Calculated properties

Within HSEsol+SOC, Ca5Mg (space group P-6m2, no. 187) is found to have a density of states within about 0.2 eV of the Fermi level of 0.978 states/eV per atom.
YbGaGe (space group P63/mmc) was studied in r²SCAN, where its states at the Fermi level per eV per atom of its element (Yb 5d) equals 0.42, its states at the Fermi level per eV per atom of its element (Yb 4f) equals 0.49, its states at the Fermi level per eV per atom of its element (Ga 4s) equals 0.035, its states at the Fermi level per eV per atom of its element (Ga 4p) equals 0.19, its states at the Fermi level per eV per atom of its element (Ge 4s) equals 0.014 and its states at the Fermi level per eV per atom of its element (Ge 4p) equals 0.11.
Within r²SCAN, Rh8Pt3 (space group C2/m) is found to have a formation energy of -0.02 eV/atom.
Within r²SCAN, a TiPt8 contact to AlSb (110) is found to have an interface energy of -1.29 J/m².
Within r²SCAN, CuNbO8P2 (space group P2_1/m, no. 11) is found to have an elastic constant (C44) of 32.0 GPa, an elastic constant (C55) of 31.4 GPa, an elastic constant (C66) of 16.3 GPa, an elastic constant (C15) of -4.7 GPa, an elastic constant (C25) of -7.6 GPa and an elastic constant (C35) of 11.9 GPa.
Within r2SCAN+D3(BJ), a sheet of Eu3Bi2S4F4 (space group I4/mmm) (1 layer) is found to have a cleavage energy of 0.69 J/m2.
gadolinium zirconate (space group C2/m, no. 12) (T/K = 600) was studied in r²SCAN, where its lattice thermal conductivity equals 2.5 W/(m K), its isotopically pure lattice thermal conductivity equals 2.6 W/(m K), its lattice thermal conductivity in 100 nm grains equals 2.1 W/(m K), its lattice thermal diffusivity equals 1.1 mm²/s, its isochoric heat capacity equals 2.31 MJ/(m³ K) and its heat capacity weighted anharmonic linewidth percent of frequency equals 7.5.
AlBr7Zr (space group Pc, no. 7) was studied in r2SCAN+rVV10, where its mean Bader charge (Al) equals 2.36 e, its mean Bader charge (Zr) equals 2.20 e and its mean Bader charge (Br) equals -0.65 e.
CuIr3Pd2 (space group P-3m1, no. 164) (under 3 GPa) was studied in GGA-PBEsol, where its density of states within about 0.2 eV of the Fermi level equals 1.319 states/eV per atom.
Within r²SCAN, CoInO3 (space group Cmcm) (remark: the magnetic order is undecided) is found to have a net magnetic moment of 0.00 μB/atom.
Within PET-OMat-S (machine-learned potential), Na2SSiTe2 (space group I4mm, no. 107) is found to have a bulk modulus of 27 GPa.
Within r²SCAN, CuPd5Sc4 (space group P4/mmm, no. 123) is found to have a reflectance (450 nm) of 35 %, a reflectance (550 nm) of 40 %, a reflectance (633 nm) of 50 % and a reflectance (650 nm) of 52 %.
laihunite (Fe3O8Si2) (T/K = 300) was studied in r2SCAN+U, where its frequency below which heat is carried in 100 nm grains (50%) equals 93 cm-1 and its frequency below which heat is carried in 100 nm grains (90%) equals 222 cm-1.
Nb2O7Rh (space group P1, no. 1) was studied in r2SCAN+rVV10, where its largest atomic moment equals 0.55 μB, its magnetisation equals 0.00 T and its lead of parallel spins over the best other order equals -22 meV per magnetic atom.
Within r2SCAN+rVV10, Fm-3m Al(111) on P63/mmc Tm(0001) is found to have a work of separation of 2.72 J/m², a shortest distance across of 2.86 Å and a contact potential of 0.70 eV.
Within optB86b-vdW, Co3CuSn4 (space group P3m1) is found to have a net magnetic moment of 0.43 μB/atom.